Simulation summary

r²SCAN predicts that Ru3Ir (space group #194) has a hull distance of 0.0 meV atom⁻¹, a cohesive energy Ec of 6.56 eV per atom, a total density of states (TDOS) at EF of 0.74 per eV per atom, a band value of the electronic specific heat coefficient of 7.00 mJ/(mol K²), a density ρ of 15.06 g cm⁻³ and a formation enthalpy with spin-orbit coupling of -0.062 eV per atom.
PBEsol+DMFT predicts that Co2BiO6(11-20) (space group #162) (film thickness 4.9 Å) has a γ of 76.509 mJ/(mol K²).
r²SCAN predicts that Ti2RuCu (space group P4/mmm) has a hull distance of 78 meV atom⁻¹, a cohesive energy Ec of 5.30 eV per atom, a total density of states (TDOS) at EF of 0.97 per eV per atom, a band value of the electronic specific heat coefficient of 9.20 mJ/(mol K²) and a density ρ of 7.54 g cm⁻³.
r²SCAN gives V10Ge6N (space group #162) a hull distance of 0.0 meV atom⁻¹, a cohesive energy Ec of 4.95 eV per atom, a total density of states (TDOS) at EF of 0.68 per eV per atom, a band value of the electronic specific heat coefficient of 27.4 mJ/(mol K²) and a density ρ of 7.04 g cm⁻³.